First-principles data

According to PBEsol+DMFT, Zr2Rh3Si (zirconium rhodium silicide) [R-3m] has a Sommerfeld coefficient of 8.850 mJ/(mol K²). At the r2SCAN level, the Ca-Au compound CaAu5 [F-43m] shows a heat capacity Cv at 50 K of 91.2 J/(mol K), a heat capacity Cv at 100 K of 126.6 J/(mol K), a heat capacity Cv at 200 K of 142.8 J/(mol K), a heat capacity Cv at 298 K of 146.4 J/(mol K), a heat capacity Cv at 600 K of 148.8 J/(mol K) and a heat capacity Cv at 1000 K of 149.4 J/(mol K). At the PBEsol+DMFT level, TiRuAs [P-62m] shows a Sommerfeld coefficient of 8.634 mJ/(mol K²). According to r2SCAN, Sc5Ga2Te2 (scandium gallium telluride) [Cmce] has an energy above the convex hull of 0.0 meV per atom, a cohesive energy per atom of 4.36 eV atom⁻¹, a D(EF) of 0.42 per eV per atom, a γ_band of 8.91 mJ/(mol K²), a density of 5.14 g/cm^3 and a SOC-corrected formation energy of -0.985 eV atom⁻¹. At the r2SCAN level, LuPtGe [Pnma] shows an energy above the convex hull of 0.0 meV per atom, a cohesive energy per atom of 5.81 eV atom⁻¹, a D(EF) of 0.34 per eV per atom, a γ_band of 2.43 mJ/(mol K²), a density of 13.25 g/cm^3 and a SOC-corrected formation energy of -1.172 eV atom⁻¹. According to r2SCAN, Na3NiH5 (sodium nickel hydride) [Cmcm] has a heat capacity Cv at 50 K of 31.5 J/(mol K), a heat capacity Cv at 100 K of 77.4 J/(mol K), a heat capacity Cv at 200 K of 118.8 J/(mol K), a heat capacity Cv at 298 K of 142.2 J/(mol K), a heat capacity Cv at 600 K of 180.9 J/(mol K) and a heat capacity Cv at 1000 K of 203.4 J/(mol K). At the r²SCAN+U level, BaNi(SO4)2 [C2/m] shows a vibrational entropy at 50 K of 23 J/(mol K), a vibrational entropy at 100 K of 72 J/(mol K), a vibrational entropy at 200 K of 160 J/(mol K), a vibrational entropy at 298 K of 232 J/(mol K), a vibrational entropy at 600 K of 391 J/(mol K) and a vibrational entropy at 1000 K of 530 J/(mol K). At the r²SCAN, harmonic, at constant volume level, Y3RhO [Pnma] shows a harmonic heat capacity at 298 K by r2SCAN of 117.0 J/(mol K). According to r2SCAN, Y2PtSn [P21/m] has an energy above the convex hull of 0.0 meV per atom, a cohesive energy per atom of 5.42 eV atom⁻¹, a D(EF) of 0.25 per eV per atom, a γ_band of 2.36 mJ/(mol K²), a density of 8.13 g/cm^3 and a SOC-corrected formation energy of -1.108 eV atom⁻¹. At the r2SCAN level, the V-Pd compound V2Pd [P4/nmm] shows an energy above the convex hull of 1 meV per atom, a cohesive energy per atom of 4.68 eV atom⁻¹, a D(EF) of 0.78 per eV per atom, a γ_band of 5.52 mJ/(mol K²) and a density of 8.29 g/cm^3. At the PBEsol+DMFT level, Cu3Au-type PtNi3 (+1% biaxial strain in the (110) plane) shows a Sommerfeld coefficient of 43.16 mJ/(mol K²). At the r2SCAN level, the Mg-Hf-Ir compound MgHf4Ir5 [P4/mmm] shows an energy above the convex hull of 75 meV per atom, a cohesive energy per atom of 7.20 eV atom⁻¹, a D(EF) of 0.50 per eV per atom, a γ_band of 11.8 mJ/(mol K²), a density of 16.61 g/cm^3 and a SOC-corrected formation energy of -0.915 eV atom⁻¹. At the r2SCAN level, titanite-type NaTiO(PO4) shows a vibrational entropy at 50 K of 7.2 J/(mol K), a vibrational entropy at 100 K of 30.4 J/(mol K), a vibrational entropy at 200 K of 84.8 J/(mol K), a vibrational entropy at 298 K of 133.6 J/(mol K), a vibrational entropy at 600 K of 244.0 J/(mol K) and a vibrational entropy at 1000 K of 338.4 J/(mol K). According to PBEsol+DMFT, FeRuGa [P21/m] has a Sommerfeld coefficient of 51.66 mJ/(mol K²). According to r²SCAN+U, Ba3Fe2ScO8 [P2/c] has an energy above the convex hull of 59 meV per atom, a D(EF) of 0.34 per eV per atom, a γ_band of 11.2 mJ/(mol K²) and a density of 5.27 g/cm^3. According to r2SCAN, the Ir-Sn compound Ir2Sn3 [C2/c] has an energy above the convex hull of 42 meV per atom, a cohesive energy per atom of 5.04 eV atom⁻¹, a D(EF) of 0.34 per eV per atom, a γ_band of 4.05 mJ/(mol K²), a density of 11.3 g/cm^3 and a SOC-corrected formation energy of -0.223 eV atom⁻¹. According to r2SCAN, In7Te (indium telluride) [Fm-3m] has a cohesive energy per atom of 2.40 eV atom⁻¹, a D(EF) of 0.38 per eV per atom, a γ_band of 7.12 mJ/(mol K²), a density of 6.91 g/cm^3 and a SOC-corrected formation energy of -0.019 eV atom⁻¹. At the PBEsol+DMFT level, TiTaNb2N4 (titanium tantalum niobium nitride) [P4mm] (on the lattice of HfTaNb2N4) (remark: doubtful: differences from other cells or methods may come from unequal k-meshes, smearings or other settings) shows a Sommerfeld coefficient of 9.776 mJ/(mol K²). At the r²SCAN+rVV10 level, a-Te0.44Ge0.35Se0.21 (remark: a learned potential made the glass) shows a S_vib(300 K) of 5.35 k_B per atom and a zero-point energy per atom of 23.0 meV per atom. According to PBEsol+DMFT, W2IrRh [P4/mmm] has a Sommerfeld coefficient of 4.236 mJ/(mol K²). At the PBEsol+DMFT level, Hf2TiGe (hafnium titanium germanide) [Cmcm] shows a Sommerfeld coefficient of 8.220 mJ/(mol K²). At the r2SCAN level, Ni2InAl [P4/mmm] shows an energy above the convex hull of 67 meV per atom, a cohesive energy per atom of 4.21 eV atom⁻¹, a D(EF) of 0.43 per eV per atom, a γ_band of 4.08 mJ/(mol K²) and a density of 8.01 g/cm^3. At the r²SCAN+rVV10 level, Rb4AsBr [C2/c] shows an energy above the convex hull of 37 meV per atom, a cohesive energy per atom of 2.22 eV atom⁻¹, a D(EF) of 0.04 per eV per atom, a γ_band of 0.54 mJ/(mol K²) and a density of 3.04 g/cm^3. At the r2SCAN level, the Ca-Au-Zn-In compound CaAu2Zn2In [P-3m1] shows an energy above the convex hull of 42 meV per atom, a cohesive energy per atom of 2.84 eV atom⁻¹, a D(EF) of 0.32 per eV per atom, a γ_band of 4.50 mJ/(mol K²), a density of 9.39 g/cm^3 and a SOC-corrected formation energy of -0.477 eV atom⁻¹. According to r2SCAN, Sr5Sn2 [C2/c] has an energy above the convex hull of 54 meV per atom, a cohesive energy per atom of 2.80 eV atom⁻¹, a D(EF) of 0.30 per eV per atom, a γ_band of 4.90 mJ/(mol K²), a density of 3.78 g/cm^3 and a SOC-corrected formation energy of -0.593 eV atom⁻¹. According to PBEsol+DMFT, HfPdGeSi [Pmn21] has a Sommerfeld coefficient of 3.748 mJ/(mol K²). According to r2SCAN, Ba5Sr2Au4 [C2/m] has an energy above the convex hull of 28 meV per atom, a cohesive energy per atom of 3.09 eV atom⁻¹, a D(EF) of 0.72 per eV per atom, a γ_band of 18.7 mJ/(mol K²), a density of 6.27 g/cm^3 and a SOC-corrected formation energy of -0.591 eV atom⁻¹. According to r2SCAN, Au5Zn8:Pt,Sn (5 Pt_Au per 10 Au sites, 2 Sn_Zn per 16 Zn sites) (remark: it fails the test of stability) has a relative volume of formation of -2.82 %, a formation energy of -0.322 eV/atom and an energy above the convex hull of competing phases of 0.060 eV/atom. According to r2SCAN, the La-Ag-Zn compound La2Ag5Zn5 [Pmmm] has an energy above the convex hull of 4 meV per atom, a cohesive energy per atom of 2.74 eV atom⁻¹, a D(EF) of 0.50 per eV per atom, a γ_band of 14.2 mJ/(mol K²) and a density of 8.11 g/cm^3. At the r2SCAN level, Nb4FeC2 (niobium iron carbide) [Cmcm] shows an energy above the convex hull of 74 meV per atom, a cohesive energy per atom of 6.95 eV atom⁻¹, a D(EF) of 0.44 per eV per atom, a γ_band of 7.28 mJ/(mol K²) and a density of 7.91 g/cm^3. According to PBEsol+DMFT, NiAu2Sn4 [R-3m] has a Sommerfeld coefficient of 8.057 mJ/(mol K²). At the r2SCAN level, CuZrF6 (copper zirconium fluoride) [P-1] shows a heat capacity Cv at 50 K of 41.6 J/(mol K), a heat capacity Cv at 100 K of 92.8 J/(mol K), a heat capacity Cv at 200 K of 146.4 J/(mol K), a heat capacity Cv at 298 K of 169.6 J/(mol K), a heat capacity Cv at 600 K of 190.4 J/(mol K) and a heat capacity Cv at 1000 K of 196.0 J/(mol K).